Computed values

Sr2(SO3)(SO4) (Cm) by DFT-r2SCAN → phonon contribution to the entropy (T = 50 K) 24 J/(mol K), phonon contribution to the entropy (T = 100 K) 76 J/(mol K), phonon contribution to the entropy (T = 200 K) 166 J/(mol K), phonon contribution to the entropy (T = 298 K) 236 J/(mol K), phonon contribution to the entropy (T = 600 K) 388 J/(mol K), phonon contribution to the entropy (T = 1000 K) 517 J/(mol K)
Co$_3$CuPt$_2$ (P2/m, No. 10) by PBEsol+DMFT → Sommerfeld coefficient 112.98 mJ/(mol K²)
Ce$_2$CuTc$_3$ (C2/m, No. 12) by DFT-r2SCAN → energy above the hull (EAH) 0.0 meV per atom, cohesive energy of the solid 5.23 eV atom⁻¹, density of states at the Fermi level 1.03 per eV per atom, band-structure Sommerfeld coefficient γ$_{band}$ 14.64 mJ/(mol K²), crystal density 9.86 g/cm^3
Ti2MnB2 (P4/mbm) by r2SCAN, harmonic, at constant volume → lattice specific heat at 298 K in the harmonic approximation (r2SCAN) 90.5 J/(mol K)
non-crystalline 41.8Ta$_2$O$_5$–32.6BaO–25.5SiO$_2$ (mol%) by r2SCAN+rVV10 (remark: a learned potential made the glass) → phonon entropy S$_{ph}$ (T = 300 K) 2.55 k_B per atom, energy of zero-point motion 73.0 meV per atom
strontium mononitride (SrN) (C2/m, No. 12) by DFT-r2SCAN → phonon contribution to the entropy (T = 50 K) 5.2 J/(mol K), phonon contribution to the entropy (T = 100 K) 17.8 J/(mol K), phonon contribution to the entropy (T = 200 K) 40.6 J/(mol K), phonon contribution to the entropy (T = 298 K) 57.0 J/(mol K), phonon contribution to the entropy (T = 600 K) 89.0 J/(mol K), phonon contribution to the entropy (T = 1000 K) 113.6 J/(mol K)
Sc3Co2RhPt6 (C2/m) by PBEsol+DMFT → Sommerfeld coefficient 104.16 mJ/(mol K²)
Ga$_5$Pd$_4$Y$_2$ (Fmmm, No. 69) by DFT-r2SCAN → energy above the hull (EAH) 34 meV per atom, cohesive energy of the solid 4.32 eV atom⁻¹, density of states at the Fermi level 0.27 per eV per atom, band-structure Sommerfeld coefficient γ$_{band}$ 7.0 mJ/(mol K²), crystal density 7.95 g/cm^3
C$_3$La$_2$Ni$_5$ (P4/mbm, No. 127) by DFT-r2SCAN → energy above the hull (EAH) 0.0 meV per atom, cohesive energy of the solid 5.72 eV atom⁻¹, density of states at the Fermi level 0.23 per eV per atom, band-structure Sommerfeld coefficient γ$_{band}$ 5.5 mJ/(mol K²), crystal density 7.32 g/cm^3
Au$_3$Pd$_2$Sn$_2$ (C2/m, No. 12) by DFT-r2SCAN → energy above the hull (EAH) 64 meV per atom, cohesive energy of the solid 3.79 eV atom⁻¹, density of states at the Fermi level 0.26 per eV per atom, band-structure Sommerfeld coefficient γ$_{band}$ 4.27 mJ/(mol K²), crystal density 13.5 g/cm^3, formation energy E$_f$ calculated with spin–orbit coupling (SOC) -0.217 eV atom⁻¹
MgRh$_5$Ta$_4$ (P4/mmm, No. 123) by DFT-r2SCAN → energy above the hull (EAH) 52 meV per atom, cohesive energy of the solid 6.59 eV atom⁻¹, density of states at the Fermi level 0.78 per eV per atom, band-structure Sommerfeld coefficient γ$_{band}$ 18.4 mJ/(mol K²), crystal density 13.52 g/cm^3, formation energy E$_f$ calculated with spin–orbit coupling (SOC) -0.516 eV atom⁻¹
BiLa$_4$Se$_2$Te (P2/m, No. 10) by r2SCAN+rVV10 → energy above the hull (EAH) 20 meV per atom, cohesive energy of the solid 5.34 eV atom⁻¹, density of states at the Fermi level 0.47 per eV per atom, band-structure Sommerfeld coefficient γ$_{band}$ 8.96 mJ/(mol K²), crystal density 6.93 g/cm^3, formation energy E$_f$ calculated with spin–orbit coupling (SOC) -1.911 eV atom⁻¹
BaGe$_2$Sr$_3$ (Pmc2$_1$, No. 26) by DFT-r2SCAN → phonon contribution to the entropy (T = 50 K) 52.2 J/(mol K), phonon contribution to the entropy (T = 100 K) 126.6 J/(mol K), phonon contribution to the entropy (T = 200 K) 221.4 J/(mol K), phonon contribution to the entropy (T = 298 K) 279.0 J/(mol K), phonon contribution to the entropy (T = 600 K) 382.8 J/(mol K), phonon contribution to the entropy (T = 1000 K) 459.0 J/(mol K)
In$_6$MgSc (P4/mmm, No. 123) by DFT-r2SCAN → energy above the hull (EAH) 41 meV per atom, cohesive energy of the solid 2.72 eV atom⁻¹, density of states at the Fermi level 0.53 per eV per atom, band-structure Sommerfeld coefficient γ$_{band}$ 10.00 mJ/(mol K²), crystal density 6.73 g/cm^3
InSTl (P2$_1$/m, No. 11) by r2SCAN+rVV10 → energy above the hull (EAH) 56 meV per atom, cohesive energy of the solid 3.11 eV atom⁻¹, density of states at the Fermi level 0.012 per eV per atom, band-structure Sommerfeld coefficient γ$_{band}$ 0.09 mJ/(mol K²), crystal density 7.01 g/cm^3, formation energy E$_f$ calculated with spin–orbit coupling (SOC) -0.390 eV atom⁻¹
ThPuTe6 (Amm2) by r2SCAN+rVV10 → energy above the hull (EAH) 12 meV per atom, cohesive energy of the solid 4.17 eV atom⁻¹, density of states at the Fermi level 0.35 per eV per atom, band-structure Sommerfeld coefficient γ$_{band}$ 6.56 mJ/(mol K²), crystal density 8.26 g/cm^3, formation energy E$_f$ calculated with spin–orbit coupling (SOC) -1.025 eV atom⁻¹
CeFe2Al8 (Pbam) by DFT-r2SCAN → energy above the hull (EAH) 0.0 meV per atom, cohesive energy of the solid 4.17 eV atom⁻¹, density of states at the Fermi level 0.31 per eV per atom, band-structure Sommerfeld coefficient γ$_{band}$ 7.9 mJ/(mol K²), crystal density 4.33 g/cm^3
dichlorobis(hydrazine)manganese(II) (MnN$_4$H$_8$Cl$_2$) (C2/m, No. 12) by r2SCAN+rVV10 → constant-volume heat capacity at 50 K 42 J/(mol K), constant-volume heat capacity at 100 K 92 J/(mol K), constant-volume heat capacity at 200 K 144 J/(mol K), constant-volume heat capacity at 298 K 174 J/(mol K), constant-volume heat capacity at 600 K 238 J/(mol K), constant-volume heat capacity at 1000 K 286 J/(mol K)
BaCa$_2$Ir (Cmcm, No. 63) by r2SCAN+rVV10 → energy above the hull (EAH) 44 meV per atom, cohesive energy of the solid 3.79 eV atom⁻¹, density of states at the Fermi level 0.59 per eV per atom, band-structure Sommerfeld coefficient γ$_{band}$ 5.56 mJ/(mol K²), crystal density 5.20 g/cm^3, formation energy E$_f$ calculated with spin–orbit coupling (SOC) -0.198 eV atom⁻¹
AlCr$_8$Ta$_3$ (P3m1, No. 156) by DFT-r2SCAN → energy above the hull (EAH) 148 meV per atom, cohesive energy of the solid 4.54 eV atom⁻¹, density of states at the Fermi level 0.51 per eV per atom, band-structure Sommerfeld coefficient γ$_{band}$ 14.4 mJ/(mol K²), crystal density 10.18 g/cm^3, formation energy E$_f$ calculated with spin–orbit coupling (SOC) 0.068 eV atom⁻¹
MgNi$_2$Sn$_2$ (Pmmn, No. 59) by DFT-r2SCAN → energy above the hull (EAH) 6 meV per atom, cohesive energy of the solid 3.75 eV atom⁻¹, density of states at the Fermi level 0.38 per eV per atom, band-structure Sommerfeld coefficient γ$_{band}$ 4.45 mJ/(mol K²), crystal density 7.32 g/cm^3, formation energy E$_f$ calculated with spin–orbit coupling (SOC) -0.240 eV atom⁻¹
MgSnSr (P6$_3$/mmc, No. 194) by DFT-r2SCAN → energy above the hull (EAH) 59 meV per atom, cohesive energy of the solid 2.86 eV atom⁻¹, density of states at the Fermi level 0.09 per eV per atom, band-structure Sommerfeld coefficient γ$_{band}$ 0.66 mJ/(mol K²), crystal density 4.18 g/cm^3, formation energy E$_f$ calculated with spin–orbit coupling (SOC) -0.610 eV atom⁻¹
amorphous Ge32S38Te18Se12 by r2SCAN+rVV10 (remark: a learned potential made the glass) → phonon entropy S$_{ph}$ (T = 300 K) 4.37 k_B per atom, energy of zero-point motion 34.4 meV per atom
B$_6$Sc$_2$W (P6/mmm, No. 191) by DFT-PBEsol → lowest optical-branch frequency at the BZ center (negative for an imaginary mode) 231.4 cm-1, average linear CTE at 300 K 5.275 ppm/K, Grüneisen coefficient at a temperature of 300 K 1.425, heat capacity at 300 K under constant pressure 138.51 J/(mol K), standard entropy at 298.15 K 101.43 J/(mol K)